Task: estimate the r2SCAN+rVV10 result for calcium tin selenide (CaSn<sub>5</sub>Se<sub>6</sub>) in C2/m.
Answer: K<sub>0</sub> 54 GPa

Task: estimate the r2SCAN+rVV10 result for francium lithium iodide (FrLiI<sub>2</sub>) in P4/nmm.
Answer: electron DOS mass m<sub>de</sub> 0.31 mₑ, effective density of states at the conduction band edge at room temperature 4.4e+18 cm⁻³, ΔE to next CB 0.16 eV, effective mass of holes 0.66 mₑ, hole density-of-states effective mass 3.3 mₑ and 300 K effective density of valence-band states N<sub>V</sub> 1.5e+20 cm⁻³

Q: What does PET-OMat-S (machine-learned potential) give for CaZnTeSO8 in P3m1 (remark: without LO-TO splitting)?
A: The highest optical phonon frequency at Γ is 1070 cm-1.

Q: What does r2SCAN give for Pt2Ge3 in R-3c?
A: The mean net atomic charge of Pt from Bader analysis is -0.86 e and the mean net atomic charge of Ge from Bader analysis is 0.57 e.